Simulation summary

tetragonal VFeRuAl (space group P4/nmm), (103) facet; r2SCAN; surface energy 2.62 J m⁻²
tetragonal Cu2AlBS4 (space group I-4), S vacancy, optimal growth conditions for forming the defect; r2SCAN with HSE06 band edges; defect formation energy at the valence band maximum (q = +2) 1.17 eV; defect formation energy at the valence band maximum (q = +1) 2.65 eV; defect formation energy at the valence band maximum (q = 0) 2.61 eV; defect formation energy at the valence band maximum (q = -1) 4.92 eV; defect formation energy at the valence band maximum (q = -2) 7.69 eV; defect formation energy at the valence band maximum (q = -3) 11.05 eV
rhombohedral Cu2Au4AlSn (space group R-3m); r2SCAN; Re εr at 633 nm wavelength -13; imaginary part of the dielectric constant at a wavelength of 633 nm 18
rhombohedral Ac2HfP2N6 (space group R-3m); r2SCAN; mh* (ab plane) 1.2 m_e; hole effective mass along [001] 0.40 m_e